Task: estimate the r2SCAN result for Li₂LaNpO₂Se₂ (P4mm).
Answer: theoretical smallest direct band-gap energy E_g,dir 1.27 eV and theoretical E_g (with SOC) 0.97 eV